crystal, space group, case, theory, remark, result
chromium titanium hafnium nitride CrTi₂HfN₄, "R3m, No. 160", under 4 GPa pressure, r²SCAN, -, mean density of states in a window of roughly ±0.2 eV centred on E_F 0.299 states/eV per atom; spin polarization near the Fermi level -15.96 %; largest atomic spin magnetic moment 2.574 Bohr magnetons
IrPd₃Cu₄ intermetallic, "P4/mmm, No. 123", -, WC, -, mean density of states in a window of roughly ±0.2 eV centred on E_F 0.995 states/eV per atom
Zr₆AuGa intermetallic, "Pm3̄, No. 200", -, TM, -, mean density of states in a window of roughly ±0.2 eV centred on E_F 0.920 states/eV per atom
SrLaIr₄ intermetallic, "F4̄3m, No. 216", -, r²SCAN-L, -, mean density of states in a window of roughly ±0.2 eV centred on E_F 0.981 states/eV per atom
α-AuTi, -, "+2% (001) biaxial strain, out-of-plane dimension fixed", LDA+SOC, -, mean density of states in a window of roughly ±0.2 eV centred on E_F 0.581 states/eV per atom; average band velocity magnitude at E_F 3.616 10⁵ m/s
CuNb₂C MAX phase, -, -, r²SCAN+SOC, -, mean density of states in a window of roughly ±0.2 eV centred on E_F 0.642 states/eV per atom
NiAs-type NbS, -, -1.5% uniaxial strain parallel to [112̄0], HSE06, -, "mean density of states in a window of roughly ±0.2 eV centred on E_F 0.544 states/eV per atom; average band velocity magnitude at E_F 6.566 10⁵ m/s; ΔE vs. the undeformed cell 1.838 meV/atom; σ (uniaxial, tension positive) -2.797 GPa"
Ag₂Sr₂PSb, "P6̄m2, No. 187", -, N12, -, mean density of states in a window of roughly ±0.2 eV centred on E_F 0.052 states/eV per atom
Y2Fe2In, Cmmm, +0.8% biaxial strain in the (010) plane, r²SCAN+rVV10, -, "mean density of states in a window of roughly ±0.2 eV centred on E_F 0.792 states/eV per atom; ΔE vs. the undeformed cell 1.198 meV/atom; average in-plane normal stress (+ tensile, − compressive) 1.174 GPa"
Cu, -, under +5.4% shear between [001] and [110], HSEsol, -, mean density of states in a window of roughly ±0.2 eV centred on E_F 0.223 states/eV per atom; average band velocity magnitude at E_F 14.51 10⁵ m/s; shearing stress 3.859 GPa
niobium nickel silicide Nb₂NiSi₂, "Immm, No. 71", -, r²SCAN, -, mean density of states in a window of roughly ±0.2 eV centred on E_F 0.263 states/eV per atom
TaMn₅Al₄ intermetallic, "P4/mmm, No. 123", "(110)-oriented surface, 8.4-Å-thick slab", PBEsol, -, mean density of states in a window of roughly ±0.2 eV centred on E_F 0.824 states/eV per atom; spin polarization near the Fermi level -36.79 %; largest atomic spin magnetic moment 2.582 Bohr magnetons
Al2RuPd, Fm-3m, on the lattice of Hf2RuPd, PBEsol, -, mean density of states in a window of roughly ±0.2 eV centred on E_F 0.512 states/eV per atom
A15 V3Sb, Pm-3n, -, r²SCAN+SOC, "doubtful: the average over energy may be far from the value at the Fermi level itself, and can even change the other way", mean density of states in a window of roughly ±0.2 eV centred on E_F 0.495 states/eV per atom
VMnGa intermetallic, "I4mm, No. 107", -, HSE06, -, mean density of states in a window of roughly ±0.2 eV centred on E_F 0.585 states/eV per atom; average band velocity magnitude at E_F 4.041 10⁵ m/s
nickel germanide Ni₃Ge, "P6₃/mmc, No. 194", -, HSE06, -, mean density of states in a window of roughly ±0.2 eV centred on E_F 0.308 states/eV per atom
iron boride FeB, "P6̄m2, No. 187", (112̄0) in-plane biaxial strain of +0.75%, WC, -, mean density of states in a window of roughly ±0.2 eV centred on E_F 0.446 states/eV per atom; average band velocity magnitude at E_F 3.592 10⁵ m/s
CaPd2Zn2, I4/mmm, -, r²SCAN, -, "mean density of states in a window of roughly ±0.2 eV centred on E_F 0.323 states/eV per atom; Drude ħω_p (rms average over x, y and z) 5.222 eV; Drude ħω_p (ab-plane component) 5.708 eV; ħω_p,c 4.080 eV; ρ_0λ averaged over transport directions 15.07 10⁻¹⁶ Ω m²; ρ_0λ within the basal plane 13.07 10⁻¹⁶ Ω m²"
copper gallium telluride CuGa₂Te₄, "I4̄2m, No. 121", relaxed from the Fmm2 structure, HSE06, -, mean density of states in a window of roughly ±0.2 eV centred on E_F 0.398 states/eV per atom
Ti3Co2Cu, P4/mmm, -3% biaxial strain in the (001) plane, LDA, -, mean density of states in a window of roughly ±0.2 eV centred on E_F 1.396 states/eV per atom; largest atomic spin magnetic moment 0.000 Bohr magnetons
Ni₂LaSiN, "Cmcm, No. 63", -, PBEsol, -, mean density of states in a window of roughly ±0.2 eV centred on E_F 0.552 states/eV per atom
Sn₂TaS₂Se₄, "C2/m, No. 12", -, r²SCAN+D3(BJ), -, mean density of states in a window of roughly ±0.2 eV centred on E_F 0.184 states/eV per atom
SrAu5Ga, I-4m2, "(100) surface, 10.7 Å film", r²SCAN, -, mean density of states in a window of roughly ±0.2 eV centred on E_F 0.291 states/eV per atom
hafnium zinc nitride Hf₂ZnN, "R3̄m, No. 166", "+2.4% (0001) biaxial strain, out-of-plane dimension fixed", PBEsol, -, "mean density of states in a window of roughly ±0.2 eV centred on E_F 0.399 states/eV per atom; ΔE vs. the undeformed cell 19.02 meV/atom; average in-plane normal stress (+ tensile, − compressive) 8.038 GPa"
magnesium cobalt silicide Mg₂Co₂Si₃, "C2/m, No. 12", -, PBEsol, -, mean density of states in a window of roughly ±0.2 eV centred on E_F 0.316 states/eV per atom
NbMo intermetallic, "Fd3̄m, No. 227", "(110)-oriented surface, 9.0-Å-thick slab", r²SCAN, doubtful, mean density of states in a window of roughly ±0.2 eV centred on E_F 0.874 states/eV per atom
MoRu₂Ni intermetallic, "P4/mmm, No. 123", keeping the NbRu₂Ni lattice, WC, -, mean density of states in a window of roughly ±0.2 eV centred on E_F 0.769 states/eV per atom; average band velocity magnitude at E_F 4.054 10⁵ m/s; largest atomic spin magnetic moment 0.000 Bohr magnetons
AuAgIn₃Sn intermetallic, "Pmm2, No. 25", under 4.5 GPa pressure, r²SCAN+SOC, -, mean density of states in a window of roughly ±0.2 eV centred on E_F 0.336 states/eV per atom
yttrium tin telluride Y₄SnTe₄, "C2/m, No. 12", (100) in-plane biaxial strain of +0.75%, r²SCAN, -, "mean density of states in a window of roughly ±0.2 eV centred on E_F 0.056 states/eV per atom; ΔE vs. the undeformed cell 0.787 meV/atom; average in-plane normal stress (+ tensile, − compressive) 0.544 GPa"
Co₆CAs₂, "P3̄1m, No. 162", under 10 GPa pressure, TASK, -, mean density of states in a window of roughly ±0.2 eV centred on E_F 0.828 states/eV per atom; spin polarization near the Fermi level -52.35 %; largest atomic spin magnetic moment 1.249 Bohr magnetons
MnAl6Ge2, P-62m, -, LDA, -, mean density of states in a window of roughly ±0.2 eV centred on E_F 0.380 states/eV per atom
Ti₄Ru intermetallic, "I4/m, No. 87", keeping the Zr₄Ru lattice, WC, -, mean density of states in a window of roughly ±0.2 eV centred on E_F 1.747 states/eV per atom